Calculated properties

| Compound | Symmetry | Method | Result |
|---|---|---|---|
| Hg2Ru2O7 pyrochlore | - | MACE-MPA-0 (machine-learned potential) | unit-cell volume 1116 Å³; number of formula units Z 8 |
| kyanite (Al2SiO5) | P-1 | SevenNet-l3i5 (machine-learned potential) | unit-cell volume 303.3 Å³; number of formula units Z 4 |
| Hf3P4 | C2/m | r2SCAN+rVV10 | unit-cell volume (14 atoms) 247.2 Å³ |
| Pt4Ag | R-3m | DFT-r2SCAN | unit-cell volume (hexagonal axes, Z = 3) 233.7 Å³; volume per atom 15.58 Å³ |